When holes in Sc3IrC4 (space group C2/m) is calculated with r2SCAN with spin–orbit coupling (remark: The undoped crystal's own electrons and holes change the coefficient by 10 μV/K or more up to 10²¹ per cm³ at 300 K, up to 10²¹ at 600 K and up to 10²¹ at 900 K, and the second set's often at heavier doping and lower temperature too. Those values hang on the overlap, and on giving electrons and holes the same relaxation time. r2SCAN can close a real gap), the Seebeck coefficient at 600 K (doping 1e+18 per cm³) is 20 μV/K, the Seebeck coefficient at 600 K (doping 1e+19 per cm³) is 21 μV/K, the Seebeck coefficient at 600 K (doping 1e+20 per cm³) is 23 μV/K and the Seebeck coefficient at 600 K (doping 1e+21 per cm³) is 38 μV/K.
When Cu₂V₃Sb(PO₄)₆ (space group P1, triclinic) is calculated with r2SCAN+U, the net spin moment (with spin-orbit coupling) is 4.00 μB per formula unit.
We ran r2SCAN+U on FeGeO₃ clinopyroxene and found that its Neel temperature is 27 K, its mean field temperature is 46 K, its Curie Weiss temperature is 17 K, its magnon bandwidth is 12 meV, its fastest magnon speed is 1.1 km/s and its slowest magnon speed is 0.36 km/s. When it is measured, the Néel temperature is 51 K (clinopyroxene, upper transition; second antiferromagnetic transition at 14 K, magnetic susceptibility).
We ran GGA-PBEsol on O substituting for N (site 1 of 3) in VW5N6 (space group P-6m2) (1 in 24) and found that its density of states within about 0.4 eV of the Fermi level is 0.479 states/eV per atom.
We ran r2SCAN with spin–orbit coupling on mobile electrons in ordered In₀.₅Al₀.₅Sb (space group P-4m2, tetragonal) (remark: The undoped crystal's own electrons and holes change the coefficient by 10 μV/K or more up to 10¹⁸ per cm³ at 900 K, and the second set's often at heavier doping and lower temperature too. Those values hang on the gap, and on giving electrons and holes the same relaxation time. r2SCAN usually makes a gap too narrow. HSE06 gives these bands a gap of 1.02 eV) and found that its Seebeck coefficient at 600 K (doping 1e+18 per cm³) is -476 μV/K, its Seebeck coefficient at 600 K (doping 1e+19 per cm³) is -288 μV/K, its Seebeck coefficient at 600 K (doping 1e+20 per cm³) is -143 μV/K and its Seebeck coefficient at 600 K (doping 1e+21 per cm³) is -73 μV/K.
When Sc₅GeTe₄ (space group I4/m, tetragonal) is calculated with r²SCAN, the plasma frequency is 3.23 eV, the rms Fermi velocity is 3.89 ×10⁵ m/s, the resistivity times mean free path is 19.8 ×10⁻¹⁶ Ω m², the lowest plasma frequency is 2.85 eV, the highest plasma frequency is 3.88 eV and the resistivity times mean free path along best axis is 15.9 ×10⁻¹⁶ Ω m².
We ran r2SCAN+rVV10 on WSeTe on PtTeSe (remark: unreliable, as it has next to no gap) and found that its binding energy is 16.7 meV/Å², its spacing is 3.66 Å and its interface dipole is -0.309 eV.
When a complex of a Ba dopant on a Hf site and a Si dopant on a Hf site in monoclinic HfO₂ (space group P2₁/c, monoclinic) is calculated with HSE (remark: the host may rearrange around Ba_Hf–Si_Hf(0); the host may rearrange around Ba_Hf(0)), the binding energy (positive if they attract) (between neutral defects) is 2.06 eV.